Computed values

Cr on InAlAs2(001) was studied in r2SCAN with HSE06 band edges (remark: this method failed a lab check: a barrier's change between two contacts on one III–V crystal; this method failed a lab check: a barrier's change between two nitrides or other such compounds on Si or Ge), where its electron Schottky barrier equals 0.63 eV and its hole Schottky barrier equals 0.73 eV.
Ga on BeTe(110) was studied in r2SCAN with HSE06 band edges (remark: this method failed a lab check: a barrier's change between two contacts on one III–V crystal; this method failed a lab check: a barrier's change between two nitrides or other such compounds on Si or Ge), where its electron Schottky barrier equals 1.39 eV and its hole Schottky barrier equals 1.02 eV.
In₄Te₃(100) (Pnnm) contacted by SrTl(100) (Pm-3m) was studied in r2SCAN+rVV10 with HSE06 band edges (remark: this method failed a lab check: a barrier's change between two metals on one substrate), where its electron Schottky barrier equals 0.01 eV and its hole Schottky barrier equals 0.45 eV.
Within r2SCAN+rVV10 with HSE06 band edges, Ag(111)/SiO₂(110) (rutile type) is found to have an electron Schottky barrier of 2.65 eV. Experimentally, Ag on SiO2 (amorphous) has a Schottky barrier for electrons of 4.2 eV (typical value).
Si(111) with a PtCoO₂ overlayer was studied in r2SCAN with HSE06 band edges (remark: this method failed its lab check), where its electron Schottky barrier equals 0.05 eV and its hole Schottky barrier equals 1.07 eV.
CdTe(110) with an Au overlayer was studied in r2SCAN with HSE06 band edges (remark: this method failed a lab check: a barrier's change between two contacts on one III–V crystal; this method failed a lab check: a barrier's change between two nitrides or other such compounds on Si or Ge), where its electron Schottky barrier equals 0.31 eV and its hole Schottky barrier equals 0.93 eV. Experimentally, Au on CdTe has a Schottky barrier for electrons of 0.83 eV ((001) face, n-type, laterally homogeneous, image-force lowering not corrected, BEEM) and a Schottky barrier for holes of 0.73 eV (interface Fermi level relative to valence-band maximum).
Within r2SCAN with hybrid band edges, amorphous Lu0.9Al0.1O1.5 on monolayer MoS2 (remark: a learned potential made the glass; this method failed its lab check) is found to have a conduction band offset (CBO, Lu₀.₉Al₀.₁O₁.₅ minus MoS₂) of 3.189 eV and a valence band offset (VBO, barrier for holes from MoS₂ into Lu₀.₉Al₀.₁O₁.₅) of 0.446 eV.
Within r2SCAN+rVV10 with HSE06 band edges, the PtS₂ monolayer/W(111) interface (remark: the sheet didn't stay whole; this method failed a lab check: a barrier's change between two contacts, against spectra) is found to have an electron Schottky barrier of 1.857 eV and a hole Schottky barrier of 0.793 eV.
Within r2SCAN+rVV10 with HSE06 band edges, Fm-3m TaN(100) on F-43m InSb(100) (remark: this method failed a lab check: a barrier's change between two metals on one substrate) is found to have an electron Schottky barrier of -0.0773 eV and a hole Schottky barrier of 0.166 eV.
ZnO(10-10) with an Al overlayer was studied in r2SCAN with HSE06 band edges (remark: this method failed its lab check), where its electron Schottky barrier equals -0.67 eV and its hole Schottky barrier equals 3.17 eV. As measured, Al on ZnO has a Schottky barrier for electrons of 0 eV (single crystal, nonpolar face, vacuum-cleaved).
Within r2SCAN+rVV10 with HSE06 band edges, ThS₂(100) (Pnma) contacted by Ag(100) (Fm-3m) (remark: this method failed a lab check: a barrier's change between two metals on one substrate) is found to have an electron Schottky barrier of -0.220 eV and a hole Schottky barrier of 1.87 eV.
Within r2SCAN with HSE06 band edges, C49-TiSi2 on O-terminated diamond(001) (remark: this method failed its lab check) is found to have an electron Schottky barrier of 3.09 eV and a hole Schottky barrier of 2.21 eV.
Within r2SCAN with HSE06 band edges, 6H-SiC(000-1) with a VPd₂ overlayer (remark: this method failed its lab check) is found to have an electron Schottky barrier of 1.05 eV and a hole Schottky barrier of 1.85 eV.
Within r2SCAN with HSE06 band edges, SiGe(001) with a Ti₃Sb overlayer (remark: this method failed its lab check) is found to have an electron Schottky barrier of 0.45 eV and a hole Schottky barrier of 0.58 eV.
Within r2SCAN with HSE06 band edges, 4H-SiC(0001) with an YB₂ overlayer (remark: this method failed its lab check) is found to have an electron Schottky barrier of 1.40 eV and a hole Schottky barrier of 1.73 eV.
AlGaSb₂(110) with a Hf overlayer was studied in r2SCAN with HSE06 band edges (remark: this method failed a lab check: a barrier's change between two contacts on one III–V crystal; this method failed a lab check: a barrier's change between two nitrides or other such compounds on Si or Ge), where its electron Schottky barrier equals 0.35 eV and its hole Schottky barrier equals 0.50 eV.
Within r2SCAN+rVV10 with HSE06 band edges, Ag(111)/β-NaFeO2-type LiGaO₂(010) is found to have an electron Schottky barrier of 1.92 eV.
MgO(100) (Fm-3m) contacted by Ta₂C(01-11) (P-3m1) was studied in r2SCAN+rVV10 with HSE06 band edges (remark: this method failed a lab check: a barrier's change between two metals on one substrate), where its electron Schottky barrier equals 3.02 eV and its hole Schottky barrier equals 3.67 eV.
Within r2SCAN+rVV10 with HSE06 band edges, TiAl(101)/valentinite-type Sb₂O₃(100) is found to have an electron Schottky barrier of 0.87 eV.
GaAs(110) with a Tm overlayer was studied in r2SCAN with HSE06 band edges (remark: this method failed a lab check: a barrier's change between two contacts on one III–V crystal; this method failed a lab check: a barrier's change between two nitrides or other such compounds on Si or Ge; 4f levels left out), where its electron Schottky barrier equals 0.38 eV and its hole Schottky barrier equals 0.84 eV. Experimentally, Tm on GaAs has a Schottky barrier for electrons of 0.72 eV (film, 1e+16 carriers per cm³, MOCVD-grown GaAs, metal deposited in UHV, I-V).
Pm-3m ErMg(100) on P-3m1 HfS2(0001) was studied in r2SCAN+rVV10 with HSE06 band edges (remark: this method failed a lab check: a barrier's change between two metals on one substrate; 4f levels left out), where its electron Schottky barrier equals 0.24 eV and its hole Schottky barrier equals 1.60 eV.
Within r2SCAN+rVV10 with HSE06 band edges, Au(111) on CaCO3(10−14) (calcite structure) is found to have an electron Schottky barrier of 4.40 eV.
Within r2SCAN with HSE06 band edges, c-BN(110) with a Rh₂Si overlayer (remark: this method failed its lab check) is found to have an electron Schottky barrier of 2.98 eV and a hole Schottky barrier of 2.81 eV.
Within r2SCAN+rVV10 with HSE06 band edges, KO(111) (Cmce) contacted by MoTe₂(001) (P2₁/m) (remark: this method failed a lab check: a barrier's change between two metals on one substrate) is found to have an electron Schottky barrier of 3.31 eV and a hole Schottky barrier of 0.93 eV.
La₂Si₂O₇(100) (P2₁/c) contacted by TiAl(101) (P4/mmm) was studied in r2SCAN+rVV10 with HSE06 band edges (remark: this method failed a lab check: a barrier's change between two metals on one substrate), where its electron Schottky barrier equals 2.84 eV and its hole Schottky barrier equals 4.10 eV.
Within r2SCAN+rVV10 with HSE06 band edges, InSe(0001) (R3m) contacted by Cr(111) (Im-3m), coincidence cell 2 (remark: this method failed a lab check: a barrier's change between two metals on one substrate) is found to have an electron Schottky barrier of 0.690 eV and a hole Schottky barrier of 0.434 eV.
I4/mmm WSi2(001) on P63/mmc GaS(0001) was studied in r2SCAN+rVV10 with HSE06 band edges (remark: this method failed a lab check: a barrier's change between two metals on one substrate), where its electron Schottky barrier equals 0.734 eV and its hole Schottky barrier equals 1.54 eV.
InAlAs₂(001) with a NbSn₂ overlayer was studied in r2SCAN with HSE06 band edges (remark: this method failed its lab check), where its electron Schottky barrier equals 0.63 eV and its hole Schottky barrier equals 0.73 eV.
Within r2SCAN with hybrid band edges, a film of a-Si₀.₈Zn₀.₂O₁.₈ on 4H-SiC (remark: a learned potential made the glass; this method failed a lab check: barrier for electrons) is found to have a conduction band offset (CBO, Si₀.₈Zn₀.₂O₁.₈ minus 4H-SiC) of 2.124 eV.
Within r2SCAN+rVV10 with HSE06 band edges, PbTiO₃(100) (Pm-3m) contacted by NiAl(110) (Pm-3m) (remark: this method failed a lab check: a barrier's change between two metals on one substrate) is found to have an electron Schottky barrier of 0.24 eV and a hole Schottky barrier of 2.47 eV.
NiSi on Si(111), with segregated Er was studied in r2SCAN with HSE06 band edges (remark: this method failed its lab check; 4f levels left out), where its electron Schottky barrier equals 0.29 eV and its hole Schottky barrier equals 0.83 eV.
Within r2SCAN+rVV10 with HSE06 band edges, I4/mmm MoSi2(001) on P-1 HfZrO4(001) [baddeleyite (001)], fit 2 (remark: this method failed a lab check: a barrier's change between two metals on one substrate) is found to have an electron Schottky barrier of 0.963 eV and a hole Schottky barrier of 4.41 eV.